monoclinic HfZr$_{2}$TiS$_{8}$ [Pm, no. 6], atomically thin sheet, 1-layer slab by r2SCAN+rVV10 => CBM depth below vacuum 5.59 eV
Ce3EuErN5 [P-3m1] by r2SCAN (remark: 4f moments left out; the magnetic order is undecided) => total magnetic moment per atom 0.83 μB per atom